First-principles data

IrCo6 (P-6m2), point defect Fe_Ir, with 16.7% iron by r2SCAN meta-GGA (remark: doubtful: differences from other cells or methods may come from unequal k-meshes, smearings or other settings) -> net spin moment of the cell 69.58 μB
CdAsP (C2) by HSE06 hybrid DFT (remark: doubtful: it includes the strain energy of another functional's geometry) -> energy of formation -0.2 eV/atom
GdPdIn (P-62m) by r2SCAN meta-GGA -> bulk modulus 92 GPa
FeSi-type RuSi (P213), +3% uniaxial strain along [001] by CHGNet 0.3.0 (machine-learned potential) (remark: without LO-TO splitting) -> top optical phonon 206 cm-1
C8H12Cl4N4S2Zn (P-1) by r²SCAN+rVV10 -> electrons per atom (filled shells, H 1s) 0.5, band centre from the valence band top (filled shells, H 1s) -6.61 eV, electrons per atom (filled shells, S 3p) 3.7, band centre from the valence band top (filled shells, S 3p) -4.02 eV, electrons per atom (filled shells, Cl 3p) 5.7, band centre from the valence band top (filled shells, Cl 3p) -1.99 eV
Cu2SiO4 (P4_2/mcm) by r²SCAN+U -> net moment 0.0 μB/atom
BN (F-43m), Cu on B's site by the study of a defect (r²SCAN, along one configuration coordinate) -> width of the defect's emission band at half its height, at 300 K 0.53 eV, defect's Huang-Rhys factor 3.6
La6Ag3Al (P2_1/m) by r2SCAN meta-GGA -> states at the Fermi level per eV per atom of its element (La 5d) 1.12, states at the Fermi level per eV per atom of its element (La 4f) 0.12, states at the Fermi level per eV per atom of its element (Ag 4d) 0.060, states at the Fermi level per eV per atom of its element (Al 3p) 0.36